With PBEsol+DMFT at 600 K with a fixed double counting, we obtain for Co1 Fe1 Ga1 Si1 (F-43m, No. 216) (double counting: fixed, kelvin: 600) a proportion of states on the magnetic ions at the poorer edge of the DMFT band gap, defined as 0 if the gap is absent or set by a broad band of 0.0 %.
Calculations on Cr3 F1 Ir1 O7 (Amm2, No. 38) (double counting: following, kelvin: 600) with PBEsol+DMFT at 600 K yield a proportion of states on the magnetic ions at the poorer edge of the DMFT band gap, defined as 0 if the gap is absent or set by a broad band of 0.0 % and a site-averaged persistent magnetic moment μ_Cr in DMFT of 2.7 μB.
Calculations on Co5NiPt2 (P4/mmm) (double counting: fixed, kelvin: 1200) with PBEsol+DMFT at 1200 K with a fixed double counting yield a proportion of states on the magnetic ions at the poorer edge of the DMFT band gap, defined as 0 if the gap is absent or set by a broad band of 0.0 %.
With PBEsol+DMFT at 600 K with a fixed double counting, we obtain for H1 Ni8 (P-3m1, No. 164) (double counting: fixed, kelvin: 600) a proportion of states on the magnetic ions at the poorer edge of the DMFT band gap, defined as 0 if the gap is absent or set by a broad band of 0.0 %.